DFT results

compound; space group; method; result
ScNi4P3; P4/mmm; DFT-r2SCAN; "Sc 3d projected DOS at the Fermi level (states/eV per Sc atom) 0.65; Ni 3d projected DOS at the Fermi level (states/eV per Ni atom) 0.62; P 3p projected DOS at the Fermi level (states/eV per P atom) 0.29"
cubic BiPd7; No. 225; DFT-r2SCAN; "Pd 4d projected DOS at the Fermi level (states/eV per Pd atom) 1.23; Bi 6s projected DOS at the Fermi level (states/eV per Bi atom) 0.067; Bi 6p projected DOS at the Fermi level (states/eV per Bi atom) 0.25"
CrNiP2; Pmc21; DFT-r2SCAN; "Cr 3d projected DOS at the Fermi level (states/eV per Cr atom) 0.55; Ni 3d projected DOS at the Fermi level (states/eV per Ni atom) 0.30; P 3p projected DOS at the Fermi level (states/eV per P atom) 0.13"
Ba2Pd4SbAs3; P-4m2; DFT-r2SCAN; "Ba 5d projected DOS at the Fermi level (states/eV per Ba atom) 0.42; Pd 4d projected DOS at the Fermi level (states/eV per Pd atom) 0.41; Sb 5s projected DOS at the Fermi level (states/eV per Sb atom) 0.061; Sb 5p projected DOS at the Fermi level (states/eV per Sb atom) 0.43; As 4s projected DOS at the Fermi level (states/eV per As atom) 0.041; As 4p projected DOS at the Fermi level (states/eV per As atom) 0.65"
orthorhombic Ga9Pd2Lu3; No. 71; DFT-r2SCAN; "Lu 5d projected DOS at the Fermi level (states/eV per Lu atom) 0.28; Lu 4f projected DOS at the Fermi level (states/eV per Lu atom) 0.001; Pd 4d projected DOS at the Fermi level (states/eV per Pd atom) 0.12; Ga 4s projected DOS at the Fermi level (states/eV per Ga atom) 0.031; Ga 4p projected DOS at the Fermi level (states/eV per Ga atom) 0.089"
tetragonal AlCoZr4; No. 97; DFT-r2SCAN; "Zr 4d projected DOS at the Fermi level (states/eV per Zr atom) 0.97; Co 3d projected DOS at the Fermi level (states/eV per Co atom) 0.80; Al 3p projected DOS at the Fermi level (states/eV per Al atom) 0.34"
hexagonal Fe6MgGe6; No. 191; DFT-r2SCAN; "Fe 3d projected DOS at the Fermi level (states/eV per Fe atom) 0.37; Ge 4s projected DOS at the Fermi level (states/eV per Ge atom) 0.025; Ge 4p projected DOS at the Fermi level (states/eV per Ge atom) 0.11"
Ba2Pt6BP; R-3m; DFT-r2SCAN; "Ba 5d projected DOS at the Fermi level (states/eV per Ba atom) 0.22; Pt 5d projected DOS at the Fermi level (states/eV per Pt atom) 0.36; B 2p projected DOS at the Fermi level (states/eV per B atom) 0.24; P 3p projected DOS at the Fermi level (states/eV per P atom) 0.21"